First-principles data

Formula	Symmetry	Method	Remark	Result
CsKPtSe2	Imm2	r²SCAN+rVV10	-	energy above the convex hull 27 meV/atom; cohesive energy (E_coh) 3.69 eV per atom; ρ 5.92 g/cm^3; DFT+SOC formation energy -1.033 eV per atom
SbSe3Y	P2_1/m	r²SCAN+rVV10	-	energy above the convex hull 30 meV/atom; cohesive energy (E_coh) 4.26 eV per atom; ρ 5.24 g/cm^3; DFT+SOC formation energy -1.205 eV per atom
Ag2MgSSe3Si	Cm	r2SCAN meta-GGA	-	energy above the convex hull 54 meV/atom; cohesive energy (E_coh) 3.47 eV per atom; ρ 4.60 g/cm^3
Cs3NdPm2S6	C2/m	r²SCAN+rVV10	4f levels left out	energy above the convex hull 3 meV/atom; ρ 4.65 g/cm^3
Cu(NO3)2	P-1	r²SCAN+U+rVV10	-	energy above the convex hull 8 meV/atom; ρ 3.31 g/cm^3
C10H9I3N2	P-1	r²SCAN+rVV10	-	energy above the convex hull 220 meV/atom; cohesive energy (E_coh) 4.71 eV per atom; ρ 2.71 g/cm^3; DFT+SOC formation energy -0.043 eV per atom
YAgW2O8	P-1	r2SCAN meta-GGA	-	energy above the convex hull 51 meV/atom; cohesive energy (E_coh) 6.23 eV per atom; ρ 7.45 g/cm^3; DFT+SOC formation energy -2.412 eV per atom
C8H20I4N2O2Pb	C2/c	r²SCAN+rVV10	-	energy above the convex hull 132 meV/atom; cohesive energy (E_coh) 3.92 eV per atom; ρ 3.18 g/cm^3; DFT+SOC formation energy -0.324 eV per atom